Computed values

MoSeTe (R3m) was studied in optB88-vdW, where its unit cell volume (hexagonal axes) equals 212.1 Å³ and its number of atoms in the cell equals 9.

Within DFT (PBEsol), AlAgBaH6 (F-43m) is found to have a volume of the conventional unit cell (Z = 4) of 450.5 Å³.

Within r2SCAN+rVV10, PbSbO2Cl (Cmcm) is found to have a unit-cell volume (Z = 4) of 371.0 Å³.

Within r2SCAN meta-GGA, Pd3BaP2 (C2/m) is found to have a unit cell volume (Z = 4) of 469.9 Å³.

Within PET-OMAD-S (machine-learned potential), InGaN2 (Cm) is found to have a cell volume of 213.8 Å³, a number of formula units Z of 4 and a volume per atom of 13.36 Å³.

BaZrSe3 (Pnma) was studied in r2SCAN meta-GGA, where its unit-cell volume equals 570.4 Å³ and its number of formula units Z equals 4.

AgSbSe (Pmn2_1) was studied in DFT (PBEsol), where its cell volume (6 atoms) equals 145.5 Å³.

Within r2SCANh, Ga4CdBaO8 (Imm2) is found to have a cell volume of 380.8 Å³ and a number of formula units Z of 2.

Within r2SCAN meta-GGA, Co2Sr5N4 (P4/ncc) is found to have a unit cell volume of 926.2 Å³, a number of atoms in the cell of 44 and a volume per atom of 21.05 Å³.

Ir2ReTa (Pmm2) was studied in r2SCAN meta-GGA, where its conventional cell volume equals 60.04 Å³ and its number of formula units Z equals 1.

Within r2SCAN+U, Rb3U4O12 (P4mm) is found to have a unit cell volume of 317.5 Å³ and a number of formula units Z of 1.

Within r2SCAN meta-GGA, NiMnP (Pnma) is found to have a cell volume of 142.9 Å³ and a number of formula units Z of 4.

Rb2Te2S (Cc) was studied in r2SCAN meta-GGA, where its conventional cell volume equals 760.6 Å³ and its number of formula units Z equals 4.

Within MACE-MPA-0+D3(BJ) (machine-learned potential), In2NP (P3m1) is found to have a unit-cell volume (12 atoms) of 242.6 Å³.

SiH3BrClF (Pnma) was studied in rVV10, where its cell volume equals 488.1 Å³ and its number of atoms in the cell equals 28.

HgCd4Te3Se2 (Imm2) was studied in PET-OMat-S+D3(BJ) (machine-learned potential), where its conventional cell volume equals 646.5 Å³ and its number of formula units Z equals 2.